Simulation summary

At the r2SCAN+SOC level, HfPdIn (P6₃/mmc, No. 194) shows a unit cell volume of 112.3 Å³ and a number of formula units Z of 2.

According to GFN1-xTB (tight binding), Ga₄AlP₅ (Cm, No. 8) has a volume of the unit cell of 445.1 Å³ and a number of formula units Z of 2.